Simulation summary

When HfTa<sub>4</sub>N<sub>3</sub> in R-3m is calculated with DFT-PBE, the total magnetic moment is 0.00 μB/formula unit.
When ZrTiSi in P4/nmm is calculated with DFT-r2SCAN, the total magnetic moment is 0.00 μB/formula unit.
When cubic barium sulfate is calculated with DFT-r2SCAN, the total magnetic moment is 0.00 μB/formula unit.
We ran r²SCAN+U on trigonal Cs3NaPu2Br9 in P-3m1 and found that its total magnetic moment is 11.00 μB/formula unit.
When CsY<sub>36</sub>N<sub>36</sub> in P4/mmm is calculated with r²SCAN+rVV10, the total magnetic moment is 0.00 μB/formula unit.
When Cs<sub>4</sub>PaNp<sub>3</sub>S<sub>12</sub> in Im-3m is calculated with r²SCAN+rVV10, the total magnetic moment is 6.0 μB/formula unit.
We ran r²SCAN+rVV10 on magnesite (magnesium carbonate) in R-3c and found that its total magnetic moment is 0.00 μB/formula unit.
We ran DFT-r2SCAN on NaBa<sub>2</sub>Ag(BO<sub>3</sub>)<sub>2</sub> in P2<sub>1</sub>/c and found that its total magnetic moment is 0.00 μB/formula unit.